Computed values

[r2SCAN+rVV10] indium chloride InCl2 (Pnna, orthorhombic): atomic volume = 30.1 Å³ per atom
[r2SCAN + SOC] apatite-type V3Ca5O12Cl: valence-band spin splitting Δv = 0.00 meV, valence-band spin-splitting coefficient α = 0.00 eV Å, magnitude of the conduction-band spin splitting = 0.00 meV, spin-splitting strength α in the conduction band = 0.00 eV Å
[r2SCAN meta-GGA] titanium iridium nitride Ti2IrN (R-3m, rhombohedral): real part of the dielectric constant at a wavelength of 633 nm = -4.1, imaginary part of the dielectric function at 633 nm = 26
[r2SCAN meta-GGA] intermetallic Sr2Y3Sn4 (P21/c, monoclinic): intraband plasma frequency = 0.83 eV, root-mean-square Fermi velocity = 1.83 ×10⁵ m/s, ρλ = 152 ×10⁻¹⁶ Ω m², lowest plasma frequency ωp = 0.59 eV, largest principal plasma frequency = 1.03 eV, resistivity scaling figure of merit ρλ for the best axis = 110 ×10⁻¹⁶ Ω m²
[r2SCAN meta-GGA] InBa2O3F (P4/nmm, tetragonal): vibrational free energy at 50 K = 41 meV/atom, vibrational free energy at 100 K = 37 meV/atom, vibrational free energy at 200 K = 20 meV/atom, vibrational free energy at 298 K = -8 meV/atom, vibrational free energy at 600 K = -133 meV/atom, vibrational free energy at 1000 K = -356 meV/atom
[r2SCAN+rVV10] C20H26MnN4O12S2 (P-1): convex hull distance ΔE_hull = 169 meV/atom, atomization energy per atom = 4.78 eV per atom, crystallographic density Dx = 1.80 g/cm3
[HSE06 hybrid DFT] AgCuB2Se4 (I-4, tetragonal), +1.5% (001) biaxial strain: calculated direct gap Eg,dir = 2.611 eV, strain energy per atom = 1.987 meV/atom, avg. in-plane stress (+ = tension) = 1.472 GPa
[r2SCAN meta-GGA] La3YNi4 (Pmm2): elastic stiffness constant C11 = 85.4 GPa, elastic stiffness constant C12 = 49.0 GPa, elastic stiffness constant C13 = 44.8 GPa, elastic stiffness constant C22 = 83.9 GPa, elastic stiffness constant C23 = 59.7 GPa, elastic stiffness constant C33 = 65.5 GPa
[r2SCAN meta-GGA] Li5BiO (Cmcm): E_f = -1.16 eV per atom
[r2SCAN meta-GGA] BiNbO4 (Pnna), Bi 4f core level, reference: bismuth, in space group 166: binding energy EB (E_VBM = 0) = 157.01 eV, core-level binding energy shift = 0.01 eV, ΔBE (initial-state contribution) = -1.27 eV, core-level shift due to final-state effects = 1.27 eV
[r2SCAN+rVV10] copper osmium fluoride CuOs2F12 (P-1, triclinic): atomic volume = 12.6 Å³ per atom
[r2SCAN with HSE06 band edges] Ga5P3Se3 (Pmm2), C on P's site, site 1c at 0.5 0 0.75, in the growth that favours it most: midgap formation energy = 1.37 eV
[r2SCAN meta-GGA] intermetallic MgTiZnIn (Pmmm, orthorhombic): modulus of the titanium nuclear quadrupole coupling e²Qq/h = 3.72 MHz, frequency of the uppermost Ti NQR line = 0.717 MHz, Vzz(Zn) = 4.66 ×10²¹ V/m², asymmetry parameter η of the Zn EFG tensor = 0.60, modulus of the zinc nuclear quadrupole coupling e²Qq/h = 13.8 MHz, frequency of the uppermost Zn NQR line = 3.89 MHz
[HSE06 hybrid DFT] indium selenide In6Se7 (P21/m, monoclinic), arsenic-on-selenium substitution (As_Se), on the 2e position, fractional coordinates 0.24, 0.25, 0.23: (0/-) acceptor level above the valence band = 0.00 eV, (0/-) acceptor level below the conduction band = 0.31 eV
[HSE06 hybrid DFT] magnesium zinc sulfide MgZn2S3 (R3m, rhombohedral): calculated band gap = 3.61 eV
[r2SCAN meta-GGA] CuRuF6 (P-1), at 600 K: cubic anharmonic force as a percentage of the harmonic force at classical thermal displacements = 26, four-phonon share of heat-carrying phonon scattering in per cent = 23, percentage of lattice thermal conductivity from wave-like tunnelling = 16
[r2SCAN+rVV10] amorphous Si74La26 oxide (remark: a learned potential made the glass): dens. = 3.453 g/cm3, Young's modulus (Y) = 67.353 GPa, mean cation coordination number = 4.714, average bond distance = 1.956 angstrom, energy of formation = -3.183 eV per atom
[r2SCAN+rVV10] Pd6Ge2As (P-62m): atomic volume = 15.0 Å³ per atom
[r2SCAN meta-GGA] silver scandium fluoride Ag5Sc2F12 (C2/m, monoclinic): ⟨V_Bader⟩(Ag) = 18.8 Å3, ⟨V_Bader⟩(Sc) = 8.0 Å3, ⟨V_Bader⟩(F) = 12.4 Å3
[r2SCAN+rVV10] potassium copper tantalum sulfide K3Cu3Ta2S8 (C2/c, monoclinic): electron effective mass along the b axis = 2.2 m_e, effective mass of conduction electrons along a direction inclined 10° to the reciprocal lattice vector a* = 4.1 m_e, me* at 10° from c = 16 m_e
[r2SCAN with HSE06 band edges] NbLa3O4Se2F2 (Pnma, orthorhombic), vacant fluorine site (Va_F), on the 4c site with fractional coordinates (0.06, 0.25, 0.83) (remark: further charges may be stable; By its imaginary polar vibration the perfect crystal would distort at 0 K, and these numbers are for the undistorted form): number of unpaired spins in charge state +1 = 0.00, number of unpaired spins in charge state 0 = 1
[r2SCAN meta-GGA] ScAg on GaN(10-10): interfacial energy = -1.47 J m-2
[r2SCAN meta-GGA] AgPO3 (P21/c, monoclinic), (001) face, top layer Ag, then O, from the bulk band edges: valence band maximum below the vacuum level = 6.98 eV
[r2SCAN and r2SCAN+rVV10] LiTlHPO3 (C2) (remark: signs depend on the cell's orientation): electrooptic constant r43 = -4.74 pm/V, electrooptic constant r22 = 3.07 pm/V, electrooptic constant r32 = -1.85 pm/V, electrooptic constant r52 = -0.73 pm/V, electrooptic constant r12 = 0.50 pm/V, electrooptic constant r41 = -0.34 pm/V
[DFT (PBEsol)] intermetallic Y18AgPd11Cu6 (P31m, trigonal): density of electronic states g(E) within roughly 0.4 eV on either side of the Fermi level = 0.687 states/eV per atom
[r2SCAN meta-GGA] YLaGeSe (R3m, rhombohedral), silicon-on-germanium substitution (Si_Ge), 1 out of 7: unit-cell edge length a = 4.263 angstrom, c = 21.01 angstrom, average bond length at the dopant site (6 nearest neighbors) = 2.961 angstrom, volumetric strain based on volume per atom = -0.109 %
[r2SCAN+U] La3FeO6 (Cmc21), at 600 K: lattice thermal conductivity along the a axis within a single 100 nm grain = 1.4 W/m·K, intragrain lattice thermal conductivity along b for a grain size of 100 nm = 1.3 W/m·K, c-axis κph within one 100 nm crystallite = 1.8 W/m·K
[HSE06 + SOC] copper mercury indium sulfide CuHg2InS4 (Pmn21, orthorhombic): electrical conductivity per relaxation time σ/τ of the undoped material at 600 K = 0.0040 ×10¹⁸ per Ω m s, electrical conductivity per relaxation time σ/τ of the undoped material at 900 K = 0.079 ×10¹⁸ per Ω m s
[r2SCAN meta-GGA] Sr2ScIrO6 (C2/m), (20-1) surface, ending in 2 O over Sr and, on the other side, ending in Sc over 2 O: mean surface excess energy per unit area = 1.84 J m-2, tensile surface stress averaged over both faces and all in-plane directions = 0.5 N/m
[r2SCAN meta-GGA] RhPdTeO6 (P-31c, trigonal): atomic volume = 11.3 Å³ per atom
[phonons alone in r2SCAN, at 300 K] L12 Al3Ti (Pm-3m, cubic): r2SCAN electron mean free path at 300 K, including any spin-orbit correction = 9.3 nm, electron-phonon resistivity ρe-ph at T = 300 K = 10.83 μΩ·cm; vs measured: Al3Ti (phase not stated): resistivity = 16.5 μΩ cm (fused sample)
[r2SCAN meta-GGA] Rb3PO3S (R3c): convex hull distance ΔE_hull = 22 meV/atom, atomization energy per atom = 4.22 eV per atom, crystallographic density Dx = 3.30 g/cm3